amorphous Al59Si33La8 oxide
functional: r2SCAN+rVV10
remark: a learned potential made the glass
density (d): 3.150 g/cm3
Young's modulus (Y): 108.768 GPa
cation coordination number (mean): 4.533
average bond length: 1.845 angstrom
energy of formation: -3.165 eV/atom

CdAt3 (No. 5), iodine replacing astatine (I_At) (site 1 of 4), 1/24 substitution
functional: r2SCAN+rVV10
remark: doubtful: it includes the strain energy of another functional's geometry
substitutional energy: -0.29 eV

Y3AuC (Pnma)
functional: r2SCAN
absorptive part of the interband relative permittivity at 3 eV: 8.4
absorptive part of the interband relative permittivity at 5 eV: 6.8

iridium tantalum silicide (Ir2TaSi) (No. 63)
functional: r2SCAN
plasma energy: 3.73 eV
r.m.s. Fermi speed: 4.73 ×10⁵ m/s
figure of merit ρ_0λ: 18.6 ×10⁻¹⁶ Ω m²
minimum unscreened plasma frequency: 2.87 eV
max. plasma freq.: 4.85 eV
resistivity–mean free path product along the best axis: 12.5 ×10⁻¹⁶ Ω m²

strontium magnesium palladium silicide (Sr2MgPd4Si3) (No. 115)
functional: r2SCAN
first-neighbor distance r(Pd–Si): 2.46 angstrom
first-neighbor distance r(Mg–Pd): 2.59 angstrom
first-neighbor distance r(Sr–Pd): 3.29 angstrom

La3CoAl2O9 (P-3m1)
functional: r2SCAN+U
splitting of the top two valence bands: 0.00 eV

δ-TaN, dilute yttrium replacing tantalum (Y_Ta)
functional: r2SCAN
solution energy E_sol at solute saturation: -1.01 eV
solute misfit volume: 10.4 Å³ per solute atom

calcium copper germanide (Ca2CuGe3) (No. 191)
functional: r2SCAN
intensity reflection coefficient at 450 nm: 51 %
intensity reflection coefficient at 550 nm: 44 %
intensity reflection coefficient at 633 nm: 39 %
intensity reflection coefficient at 650 nm: 39 %

Zr-Ni-In compound ZrNi4In (No. 216), (100) facet, spin-paired calculation
functional: PBEsol
electron work function: 3.89 eV

TlCuS2O8 (No. 147)
functional: r2SCAN
magnetic moment per atom: 0.17 μ_B/atom

silver zinc gallium sulfide (AgZnGaS3) (No. 8), conduction electrons
functional: HSE06 + spin-orbit coupling
absolute Seebeck coefficient S(T = 300 K) at doping level N = 1e+18 cm⁻³: -290 μV/K
absolute Seebeck coefficient S(T = 300 K) at doping level N = 1e+19 cm⁻³: -119 μV/K
absolute Seebeck coefficient S(T = 300 K) at doping level N = 1e+20 cm⁻³: -32 μV/K

Al2Ca3Si3O12 (No. 230)
functional: AM05
calculated direct band gap: 5.22 eV

Sr2P2S6 (No. 14), nitrogen replacing sulfur (N_S), Wyckoff 4e, x = 0.09, y = 0.2, z = 0.94
functional: HSE06
(1+/0) thermodynamic transition level above the valence band edge: 0.79 eV
(1+/0) thermodynamic transition level below the conduction band edge: 3.48 eV
(0/1−) thermodynamic transition level above the valence band edge: 1.23 eV
(0/1−) thermodynamic transition level below the conduction band edge: 3.04 eV

InLi2AsI6 (No. 148)
functional: PBEsol
C13: 7.53 GPa
C33: 16.03 GPa
C44: 8.14 GPa
polycrystalline Poisson's ratio ν (Hill average): 0.243
longitudinal sound speed in the polycrystalline material: 2.316 km/s
isotropic aggregate V_S: 1.350 km/s

Mg-Rh-Pt compound Mg4RhPt3 (No. 139)
functional: r2SCAN
absorptive part of the interband relative permittivity at 0.5 eV: 56
absorptive part of the interband relative permittivity at 0.75 eV: 47
absorptive part of the interband relative permittivity at 1 eV: 43
absorptive part of the interband relative permittivity at 1.25 eV: 32
absorptive part of the interband relative permittivity at 1.5 eV: 26
absorptive part of the interband relative permittivity at 2 eV: 18

zircon-type ScAsO4 (I41/amd), N on O's site
functional: r2SCAN with HSE06 band edges
remark: further charges may be stable
ZPL position for electron capture by a center of charge 0: 3.33 eV
d_FC (electron capture, initial charge state 0): 1.03 eV
average phonon energy for electron capture in charge state 0: 65 meV
S (Huang–Rhys, lower bound) for e⁻ capture at q = 0: 15.9
PL peak position for radiative electron capture by the 0 charge state: 2.30 eV

Tl2Rb2Se2S (No. 12)
functional: r2SCAN+rVV10
occupied Se 4p band centre relative to the VBM: -2.09 eV
per-atom electron population of the occupied S(3p) states: 4.8
occupied S 3p band centre relative to the VBM: -2.04 eV

MnCr2SbO8 (Cmmm)
functional: r2SCAN+U
absolute local spin moment on Mn including SOC: 2.47 Bohr magnetons
absolute local spin moment on Cr including SOC: 2.14 Bohr magnetons
total spin moment (SOC included): 2.00 μB per formula unit

AlWO4 (C2/m), temperature: 300, grain: 50
functional: Boltzmann equation in PET-MAD, on a structure that the potential relaxed and DFT didn't
κ_C/(κ_P + κ_C) at 300 K (phonon BTE, ML potential): 1.48 %
τ_4ph⁻¹/τ_tot⁻¹ for heat-carrying phonons at T = 300 K (machine-learned potential, Boltzmann equation): 2.8 %
thermal-conductivity-weighted median phonon mean free path at 300 K from the BTE with a machine-learning interatomic potential: 62.7 nm
a-axis lattice thermal conductivity at 300 K (BTE, machine-learned potential): 24.66 W m⁻¹ K⁻¹
κ_lat along the b axis at 300 K from the phonon Boltzmann equation with a machine-learned potential: 42.45 W m⁻¹ K⁻¹
c-axis κ_lat at 300 K from Boltzmann transport with a machine-learned force field: 23.62 W m⁻¹ K⁻¹

La2CuAu3 (Pmm2)
functional: r2SCAN
single-crystal elastic constant C44: 11.1 GPa
single-crystal elastic constant C55: 16.5 GPa
single-crystal elastic constant C66: 21.2 GPa

zirconium boride (ZrB12) (No. 225), (100) facet
functional: r2SCAN
E_surf: 2.63 J/m2

lanthanum neptunium oxide (La2NpO6) (No. 12)
functional: r2SCAN
atomic volume: 14.4 A^3/atom

C8H12CuN6O6S2 (No. 14)
functional: r2SCAN+rVV10
per-atom electron population of the occupied Cu(3d) states: 9.3
occupied Cu 3d band centre relative to the VBM: -2.29 eV
per-atom electron population of the occupied C(2p) states: 2.7
occupied C 2p band centre relative to the VBM: -5.05 eV
per-atom electron population of the occupied O(2p) states: 4.5
occupied O 2p band centre relative to the VBM: -3.72 eV

cesium yttrium cadmium selenide (CsYCdSe3) (No. 63)
functional: LDA
formation energy: -1.39 eV/atom

rock-salt DySb
functional: r2SCAN + spin-orbit coupling
remark: The undoped crystal's own electrons and holes change the coefficient by 10 μV/K or more up to 10²¹ per cm³ at 300 K, up to 10²¹ at 600 K and up to 10²¹ at 900 K, and the second set's often at heavier doping and lower temperature too. Those values, of which some even have their sign reversed, hang on the overlap, and on giving electrons and holes the same relaxation time. r2SCAN can close a real gap. In the DFT code and without spin-orbit coupling, HSE06 gives these bands no gap
intrinsic thermopower at 300 K: -7 μV/K
intrinsic thermopower at 600 K: -13 μV/K
intrinsic thermopower at 900 K: -18 μV/K

Ag2BaGeSe4 (No. 23)
functional: HSE06
ε_inf: 6.62
n: 2.57
birefringence: 0.227
reflectance R (hν < E_g): 0.194
electronic contribution to the polarizability: 32.8 Å³ per formula unit

FeMo3S4 (P-1), (010) surface, ending in FeS over S, from the bulk band edges
functional: HSE06
E_vac − E_CBM: 4.04 eV

Lu2Sn2O7 (Fd-3m), Zr on Lu's site, in the growth that favours it most
functional: r2SCAN with HSE06 band edges
defect formation energy of the +1 charge state for E_F at the valence band edge: -2.13 eV
defect formation energy of the 0 charge state for E_F at the valence band edge: 1.92 eV
defect formation energy of the -1 charge state for E_F at the valence band edge: 6.10 eV

strontium iridium phosphide (Sr2IrP) (No. 38)
functional: r2SCAN+rVV10
plasma energy: 2.01 eV
r.m.s. Fermi speed: 3.84 ×10⁵ m/s
figure of merit ρ_0λ: 50.5 ×10⁻¹⁶ Ω m²
minimum unscreened plasma frequency: 1.02 eV
max. plasma freq.: 3.14 eV
resistivity–mean free path product along the best axis: 22.1 ×10⁻¹⁶ Ω m²

potassium sodium thorium fluoride (KNaThF6) (No. 147)
functional: r2SCAN
compression modulus: 46 GPa

Cs2BeH4 (Pnma)
functional: HSE06
calculated bandgap: 5.38 eV

C9H6Cl3NO (No. 14)
functional: r2SCAN+rVV10
per-atom electron population of the occupied N(2p) states: 3.2
occupied N 2p band centre relative to the VBM: -5.86 eV
per-atom electron population of the occupied Cl(3p) states: 5.1
occupied Cl 3p band centre relative to the VBM: -2.88 eV